DFT results

- CrAu2 (C2/m): r2SCAN E above hull 6 meV/atom, energy of cohesion 3.55 eV per atom, electronic DOS g(EF) 0.37 per eV per atom, unenhanced Sommerfeld coefficient γ 2.61 mJ/(mol K²), density 14.74 g/cm^3, DFT+SOC formation energy -0.116 eV per atom